Simulation summary

SrPdSn3 in I4mm by r2SCAN -> superconducting gap 0.052 meV, London penetration depth 51 nm, coherence length 2200 nm, Sommerfeld coefficient with phonon enhancement 5.9 mJ/(K² mol of formula units), states of both spins at Fermi level 0.34 per eV per atom, plasma energy 4.6 eV
Ti3C2N in Immm by r2SCAN -> superconducting gap 0.080 meV, London penetration depth 43 nm, coherence length 1300 nm, Sommerfeld coefficient with phonon enhancement 4.8 mJ/(K² mol of formula units), states of both spins at Fermi level 0.25 per eV per atom, plasma energy 5.4 eV
Pd2Ga3 in P-3m1 by r2SCAN -> superconducting gap 0.065 meV, London penetration depth 43 nm, coherence length 1800 nm, Sommerfeld coefficient with phonon enhancement 4.9 mJ/(K² mol of formula units), states of both spins at Fermi level 0.29 per eV per atom, plasma energy 5.5 eV
Nb6AlTe in Pm-3 by r2SCAN -> superconducting gap 4.5 meV, gap spread 36 %, London penetration depth 110 nm, coherence length 3.6 nm, Sommerfeld coefficient with phonon enhancement 72 mJ/(K² mol of formula units), states of both spins at Fermi level 1.53 per eV per atom